With r²SCAN+rVV10, we obtain for a HfNI/HfNCl van der Waals heterostructure a binding energy between the layers of 14.2 meV/Å^2, an interface spacing of 3.59 Å and an interface dipole (ID) of 0.0385 eV.
With r²SCAN+rVV10, we obtain for a WSe2/ZrSeS van der Waals heterostructure a binding energy between the layers of 15.50 meV/Å^2, an interface spacing of 3.407 Å and an interface dipole (ID) of -0.088 eV.
With r²SCAN+rVV10, we obtain for a PtSTe/MoSSe van der Waals heterostructure a binding energy between the layers of 16.0 meV/Å^2, an interface spacing of 3.75 Å and an interface dipole (ID) of -0.0532 eV.
With r²SCAN+rVV10, we obtain for a PbI2/BiITe van der Waals heterostructure a binding energy between the layers of 9.37 meV/Å^2 and an interface spacing of 3.755 Å.
Calculations on a MgCl2/W0.25Mo0.75Se2 van der Waals heterostructure with r²SCAN+rVV10 yield a binding energy between the layers of 11.9 meV/Å^2, an interface spacing of 3.54 Å and an interface dipole (ID) of -0.0962 eV.
Calculations on a PbFI/SnSe2 van der Waals heterostructure with r²SCAN+rVV10 yield a binding energy between the layers of 10.76 meV/Å^2, an interface spacing of 3.702 Å and an interface dipole (ID) of -0.055 eV.
With r²SCAN+rVV10, we obtain for an In2Se3-oct/GaTe van der Waals heterostructure a binding energy between the layers of 12.86 meV/Å^2, an interface spacing of 3.652 Å and an interface dipole (ID) of 0.401 eV.
Calculations on a Bi2Te3/HfSSe van der Waals heterostructure with r²SCAN+rVV10 yield a binding energy between the layers of 13.7 meV/Å^2, an interface spacing of 3.49 Å and an interface dipole (ID) of -0.0892 eV.
Calculations on WSeS on GaSe with r²SCAN+rVV10 yield a binding energy between the layers of 14.70 meV/Å^2, an interface spacing of 3.491 Å and an interface dipole (ID) of 0.05 eV.
Calculations on a MoSe2/SnSb2Te4 van der Waals heterostructure with r²SCAN+rVV10 yield a binding energy between the layers of 15.8 meV/Å^2, an interface spacing of 3.58 Å and an interface dipole (ID) of 0.0380 eV.
With r²SCAN+rVV10, we obtain for a PtSTe/ZrS2 van der Waals heterostructure (remark: unreliable, as it has next to no gap) a binding energy between the layers of 14.88 meV/Å^2, an interface spacing of 3.538 Å and an interface dipole (ID) of -0.356 eV.
With r²SCAN+rVV10, we obtain for a PtTe2/W0.75Mo0.25Te2 van der Waals heterostructure a binding energy between the layers of 15.69 meV/Å^2, an interface spacing of 3.814 Å and an interface dipole (ID) of 0.114 eV.
Calculations on an arsenene/SnSb2Te4 van der Waals heterostructure with r²SCAN+rVV10 yield a binding energy between the layers of 13.50 meV/Å^2, an interface spacing of 3.614 Å and an interface dipole (ID) of 0.037 eV.
With r²SCAN+rVV10, we obtain for an In2Se3-oct/MoO3 van der Waals heterostructure (remark: unreliable, as it has next to no gap) a binding energy between the layers of 8.41 meV/Å^2.
With r²SCAN+rVV10, we obtain for a PtTe2/MoSe2 van der Waals heterostructure a binding energy between the layers of 15.80 meV/Å^2, an interface spacing of 3.615 Å and an interface dipole (ID) of -0.067 eV.
With r²SCAN+rVV10, we obtain for a HfS2/PbFI van der Waals heterostructure a binding energy between the layers of 11.42 meV/Å^2, an interface spacing of 3.532 Å and an interface dipole (ID) of 0.078 eV.
With r²SCAN+rVV10, we obtain for an arsenene/GaSe van der Waals heterostructure a binding energy between the layers of 11.54 meV/Å^2, an interface spacing of 3.667 Å and an interface dipole (ID) of 0.05 eV.
Calculations on a SrFI/ZrNBr van der Waals heterostructure with r²SCAN+rVV10 yield a binding energy between the layers of 10.5 meV/Å^2, an interface spacing of 3.68 Å and an interface dipole (ID) of 0.0115 eV.